1. Fe2O2(TeO3) [P21/c], gap: own, wavelength: 413, thickness: 200: r2SCAN+U with independent particles and r2SCAN+U's gap, at long wavelengths long-wave refractive index by independent particles 2.33, long-wave birefringence by independent particles 0.063
2. orthorhombic Al5Mn6Ti [Immm]: DFT (r2SCAN) density 4.98 g/cm³
3. Hg2Cd3Te5 [R3m]: SOGGA energy of formation -0.24 eV/atom
4. WZn3As4 [P-43m]: r2SCAN+rVV10 volume 23.0 Å³/atom
5. monoclinic NiTa2Se6 [C2/m]: r2SCAN+rVV10 permittivity at 633 nm (ε1) 12, permittivity at 633 nm (ε2) 9.1
6. monoclinic FeNF2 [C2/m]: r2SCAN+U+rVV10 nearest neighbours (N–N) 1.09 Å, nearest neighbours (Fe–F) 2.01 Å
7. B27-TiB: DFT (r2SCAN) (remark: without LO-TO splitting) top optical phonon 773 cm-1
8. HgCr2(P2O7)2 [P-1]: r2SCAN+U volume 12.0 Å³/atom
9. RbBaPdF6 [Imma]: DFT (r2SCAN) energy above hull 45 meV/atom, cohesive energy 4.11 eV/atom, density 4.28 g/cm³
10. Ba3S4I2 [C2/c], (11-1) surface, ending in I over S and, on the other side, ending in I over Ba: r2SCAN+rVV10 mean surface energy 0.41 J/m², filled surface states above valence top 0.18 eV, mean tensile surface stress averaged over directions 0.4 N/m
11. monoclinic NpScBa2O6 [C2/m]: DFT (r2SCAN) net moment 0.20 μB/atom
12. orthorhombic Sn2ZnO5 [Cmcm]: DFT (r2SCAN) shear modulus 58.1 GPa, Young's modulus 155 GPa, Poisson ratio 0.34, density 6.08 g/cm³, hydrostatic bulk modulus 160 GPa, universal anisotropy index 0.49
13. trigonal In3Pt4Y2 [P-3m1]: r2SCAN+rVV10 density of states within about 0.2 eV of the Fermi level 0.443 states/eV per atom
14. cubic GaHf4O8 [F-43m], -0.5% biaxial strain in the (001) plane: HSE03 density of states within about 0.4 eV of the Fermi level 0.213 states/eV per atom, energy relative to the unstrained cell 0.293 meV/atom, mean in-plane stress, positive in tension -0.587 GPa
15. amorphous Fe0.56Co0.2B0.16Ta0.08 alloy: DFT (r2SCAN) (remark: a learned potential made the glass) harmonic heat capacity (100 K) 0.201 J/(g K), harmonic heat capacity (150 K) 0.279 J/(g K), harmonic heat capacity (200 K) 0.324 J/(g K), harmonic heat capacity (250 K) 0.352 J/(g K), harmonic heat capacity (300 K) 0.370 J/(g K), harmonic heat capacity (400 K) 0.390 J/(g K)
16. Ca5In2As6 [Pbam]: r2SCAN+rVV10 elastic constant (C11) 104 GPa, elastic constant (C12) 22.6 GPa, elastic constant (C13) 25.2 GPa, elastic constant (C22) 99.2 GPa, elastic constant (C23) 34.3 GPa, elastic constant (C33) 113 GPa
17. monoclinic Al4Si3O12 [C2/m]: DFT (r2SCAN) net moment 0.00 μB/atom
18. monoclinic Ti6CN5 [C2/m]: DFT (r2SCAN) states at the Fermi level 0.34 per eV per atom
19. triclinic C18H16Cl2N2O10 [P-1]: r2SCAN+rVV10 shifted to the HSE06 gap refractive index at 589 nm (at 17° from a) 1.54, refractive index at 589 nm (at 42° from c) 1.88, refractive index at 589 nm (at 19° from b) 1.95
20. tetragonal NiRh4 [I4/m], at 5 GPa: HSE03 calculated band gap 0.00 eV
21. monoclinic Be7Zn2HgTe10 [C2]: r2SCAN+rVV10 energy of formation -0.42 eV/atom
22. AlInN2 (100) (Pmc2_1) [wurtzite (11-20)] deposited on Gd3BiO3 (100) (C2/m): r2SCAN+rVV10 work of separation 1.78 J/m², shortest distance across 1.79 Å, interface dipole 1.06 eV
23. tetragonal Ru2SrP2(103) surface [I4/mmm], Ru-terminated, with P beneath: DFT (r2SCAN) surface energy 1.32 J/m2
24. YbCrPoO6 [P-31c]: DFT (r2SCAN) energy of formation -1.99 eV/atom
25. trigonal Tc2EuO8 [P-3m1]: r2SCAN+rVV10 mean Bader charge (Eu) 1.95 e, mean Bader charge (Tc) 2.59 e, mean Bader charge (O) -0.89 e
26. rhombohedral AgNaCl3 [R-3c]: DFT (r2SCAN) field gradient Vzz (Na) 0.98 ×10²¹ V/m², field gradient's asymmetry (Na) 0.00, quadrupole coupling size (Na) 2.47 MHz, highest NQR line (Na) 1.24 MHz, field gradient Vzz (Ag) -0.43 ×10²¹ V/m², field gradient's asymmetry (Ag) 0.00
27. NiAuIn4 [P4/mmm]: DFT (r2SCAN) width of hyperbolic range 0.00 eV, mean interband ε2 from 800 to 2500 nm 23
28. Ti5Sn3–AlAs (001) interface: DFT (r2SCAN) interface energy 0.39 J/m²
29. Hf (0001) (P6_3/mmc) deposited on LaYO3 (100) (Pnma): r2SCAN+rVV10 (remark: this method failed a lab check: work of separation) work of separation 2.11 J/m²
30. Pd5PtSn2 [Pbam]: DFT (r2SCAN) nearest neighbours (Pd–Pd) 2.82 Å, nearest neighbours (Pt–Sn) 2.82 Å
31. Ca3VBr8 [R-3m]: r2SCAN+U+rVV10 hole mass (in the ab plane) 13 m_e, hole mass (along c) 24 m_e
32. monoclinic Pr3Si2O8Cl [C2/c]: DFT (r2SCAN) rms displacement along one axis at 298 K (Pr) 0.072 Å, rms displacement along one axis at 298 K (Si) 0.067 Å, rms displacement along one axis at 298 K (O) 0.086 Å, rms displacement along one axis at 298 K (Cl) 0.167 Å